{"formula": "R-3m Pt2Te3(0001) on I4/mmm HfH2(101)", "xc": "r²SCAN+rVV10", "work of separation W_sep [J m-2]": 1.02, "minimum atom–atom distance between film and substrate [Å]": 2.50, "work function of Pt2Te3 minus that of HfH2 [eV]": 0.916}